Calculated properties

Formula  Symmetry  Theory  Remark  Result  measured
Ac₂N₄W  C2/m  r²SCAN  -  energy above the convex hull 22 meV per atom; atomization energy per atom 6.26 eV atom⁻¹; crystallographic density D_x 9.48 g cm⁻³; ΔH_f (incl. SOC) -1.366 eV atom⁻¹  -
Nb3SBr6Cl  P3m1  r²SCAN+rVV10  -  energy above the convex hull 7 meV per atom; atomization energy per atom 4.31 eV atom⁻¹; crystallographic density D_x 5.02 g cm⁻³  -
Ag3PdF6  Fmmm  r²SCAN  -  energy above the convex hull 66 meV per atom; atomization energy per atom 3.06 eV atom⁻¹; crystallographic density D_x 5.90 g cm⁻³  -
AsBiRb₂Sn₂  P3m1  r²SCAN+rVV10  -  energy above the convex hull 24 meV per atom; atomization energy per atom 2.76 eV atom⁻¹; crystallographic density D_x 5.25 g cm⁻³; ΔH_f (incl. SOC) -0.391 eV atom⁻¹  -
BaO₆PoRu  P312  r²SCAN  -  energy above the convex hull 18 meV per atom; atomization energy per atom 4.61 eV atom⁻¹; crystallographic density D_x 6.11 g cm⁻³; ΔH_f (incl. SOC) -1.477 eV atom⁻¹  -
AlLiP₂Rb₂  Ibam  r²SCAN+rVV10  -  energy above the convex hull 0.0 meV per atom; atomization energy per atom 3.12 eV atom⁻¹; crystallographic density D_x 3.03 g cm⁻³  -
K₄S₄Ti  P4₂/nmc  r²SCAN+rVV10  -  energy above the convex hull 13 meV per atom; atomization energy per atom 3.88 eV atom⁻¹; crystallographic density D_x 2.11 g cm⁻³  -
CsGdO₂  P6₃/mmc  r²SCAN  -  energy above the convex hull 0.0 meV per atom; atomization energy per atom 5.41 eV atom⁻¹; crystallographic density D_x 7.01 g cm⁻³  -
double perovskite Ba₂ErO₆Sb  -  r²SCAN  4f levels left out  energy above the convex hull 0.0 meV per atom; crystallographic density D_x 7.41 g cm⁻³; ΔH_f (incl. SOC) -2.977 eV atom⁻¹  -
Br₂ClGa₂  P1̄  r²SCAN+rVV10  -  energy above the convex hull 18 meV per atom; atomization energy per atom 2.94 eV atom⁻¹; crystallographic density D_x 4.01 g cm⁻³  -
Ga₄LiO₈V  C2/m  r²SCAN+U  -  energy above the convex hull 16 meV per atom; crystallographic density D_x 5.54 g cm⁻³  -
AgBa₂MoO₆  C2/m  r²SCAN  -  energy above the convex hull 66 meV per atom; atomization energy per atom 5.20 eV atom⁻¹; crystallographic density D_x 6.61 g cm⁻³  -
huntite-type neodymium ferroborate  -  r²SCAN+U  4f levels left out  energy above the convex hull 15 meV per atom; crystallographic density D_x 4.45 g cm⁻³; total magnetization excluding 4f moments 0.00 μB per formula unit  -
PbBiSbO6  P-31c  r²SCAN  -  energy above the convex hull 37 meV per atom; atomization energy per atom 4.04 eV atom⁻¹; crystallographic density D_x 8.20 g cm⁻³; ΔH_f (incl. SOC) -1.203 eV atom⁻¹  -
RbDyGeBr6  P312  r²SCAN+rVV10  4f levels left out  energy above the convex hull 27 meV per atom; crystallographic density D_x 4.07 g cm⁻³  -
O₈SrV₃  C2/m  r²SCAN+U  -  energy above the convex hull 10 meV per atom; crystallographic density D_x 3.62 g cm⁻³  -
AgCu₃F₇  P1̄  r²SCAN  -  energy above the convex hull 77 meV per atom; atomization energy per atom 3.52 eV atom⁻¹; crystallographic density D_x 5.14 g cm⁻³  -
Br₆InLiSn₂  R3  r²SCAN+rVV10  -  energy above the convex hull 69 meV per atom; atomization energy per atom 2.94 eV atom⁻¹; crystallographic density D_x 4.30 g cm⁻³; ΔH_f (incl. SOC) -0.922 eV atom⁻¹  -
BiCl₆LiMn  P3̄1c  r²SCAN+U+rVV10  -  energy above the convex hull 20 meV per atom; crystallographic density D_x 3.72 g cm⁻³; ΔH_f (incl. SOC) -1.444 eV atom⁻¹  -
Cu2CoCrO4  P-3m1  r²SCAN+U  -  energy above the convex hull 17 meV per atom; crystallographic density D_x 6.07 g cm⁻³  -
AgBa₃S₆U  R3̄c  r²SCAN+rVV10  -  energy above the convex hull 0.0 meV per atom; atomization energy per atom 5.07 eV atom⁻¹; crystallographic density D_x 5.28 g cm⁻³; ΔH_f (incl. SOC) -1.956 eV atom⁻¹  -
Li₂O₇P₂Pb  R32  r²SCAN  -  energy above the convex hull 60 meV per atom; atomization energy per atom 5.02 eV atom⁻¹; crystallographic density D_x 3.78 g cm⁻³; ΔH_f (incl. SOC) -2.268 eV atom⁻¹  -
C₁₃H₁₅N₂O₅PS  P1̄  r²SCAN+rVV10  -  energy above the convex hull 286 meV per atom; atomization energy per atom 4.79 eV atom⁻¹; crystallographic density D_x 1.57 g cm⁻³  -
FrH₈N₃  C222₁  r²SCAN+rVV10  -  energy above the convex hull 19 meV per atom; crystallographic density D_x 3.48 g cm⁻³; ΔH_f (incl. SOC) -0.374 eV atom⁻¹  -
lead sesquioxide  P2₁/c  r²SCAN  -  energy above the convex hull 9 meV per atom; atomization energy per atom 3.93 eV atom⁻¹; crystallographic density D_x 9.82 g cm⁻³; ΔH_f (incl. SOC) -0.989 eV atom⁻¹  density 9.95 g/cm³ (monoclinic), formation enthalpy -491.7 kJ/mol, or -1.019 eV/atom (298 K)
Ag₂CeRb₂Te₄  C2/m  r²SCAN+rVV10  -  energy above the convex hull 0.0 meV per atom; atomization energy per atom 3.52 eV atom⁻¹; crystallographic density D_x 5.76 g cm⁻³; ΔH_f (incl. SOC) -1.030 eV atom⁻¹  -
FeLi₂O₄Sn  C2/c  r²SCAN+U  -  energy above the convex hull 35 meV per atom; crystallographic density D_x 5.13 g cm⁻³; ΔH_f (incl. SOC) -1.925 eV atom⁻¹  -
C₁₆H₁₄N₂O  P2₁/m  r²SCAN+rVV10  -  energy above the convex hull 185 meV per atom; atomization energy per atom 5.17 eV atom⁻¹; crystallographic density D_x 1.35 g cm⁻³  -
NaO₆SbTi₂  P4mm  r²SCAN  -  energy above the convex hull 43 meV per atom; atomization energy per atom 5.63 eV atom⁻¹; crystallographic density D_x 4.38 g cm⁻³; ΔH_f (incl. SOC) -2.621 eV atom⁻¹  -
Br₃Cl₄Cs₃Pb₂  Immm  r²SCAN+rVV10  -  energy above the convex hull 38 meV per atom; atomization energy per atom 3.26 eV atom⁻¹; crystallographic density D_x 4.18 g cm⁻³; ΔH_f (incl. SOC) -1.694 eV atom⁻¹  -
Ag₂Cl₂F₂Pd  Cmce  r²SCAN  -  energy above the convex hull 7 meV per atom; atomization energy per atom 2.99 eV atom⁻¹; crystallographic density D_x 5.32 g cm⁻³  -
Br₅CaCuNa₂  Cmc2₁  r²SCAN+rVV10  -  energy above the convex hull 39 meV per atom; atomization energy per atom 3.39 eV atom⁻¹; crystallographic density D_x 3.81 g cm⁻³  -